* TiZrWN3 (P-6, #174): MS-B86bl volume of the unit cell 64.26 Å³, number of formula units Z 1
* TaV3Mo2Os2 (Pn-3m, #224): SevenNet-l3i5 (machine-learned potential) unit cell volume 236.1 Å³, number of atoms in the cell 16
* Y2ScAlN4 (Pmm2, #25): PET-OMat-S (machine-learned potential) unit cell volume 100.1 Å³, number of formula units Z 1
* Ag2SnSSe2 (Cmc2_1, #36): PET-MAD-S 1.6 (machine-learned potential) volume of the unit cell 636.6 Å³, number of atoms in the cell 24
* Ta3Ni (P4/mmm, #123): HSE06 volume of the unit cell 64.77 Å³, number of formula units Z 1
* KLaTi2O6 (P4/mmm, #123): PBEsol cell volume V (10 atoms) 117.9 Å³
* ordered Rb1.25Li0.75O (P-43m, #215): MACE-MPA-0 (machine-learned potential) conventional cell volume (12 atoms) 257.0 Å³
* LaGa3Al2 (P-3m1, #164): MS2 unit cell volume 118.8 Å³, number of formula units Z 1, volume per atom 19.80 Å³
* KSiO2H (Cmcm, #63): SevenNet-0 (machine-learned potential) (remark: doubtful: it relaxed to a cell whose proportions differ from the given one's by over 8%) unit cell volume (Z = 4) 469.1 Å³, volume per atom 23.45 Å³
* Sr2Pd2Ag (C2/c, #15): r2SCAN unit-cell volume 487.8 Å³, number of formula units Z 4, volume per atom 24.39 Å³
* Ba2BiRuO6 (Fm-3m, #225): r2SCAN unit cell volume (40 atoms) 611.2 Å³, volume per atom 15.28 Å³
* C12H14Cl2O5S (P-1, #2): r2SCAN+rVV10 unit cell volume (68 atoms) 692.9 Å³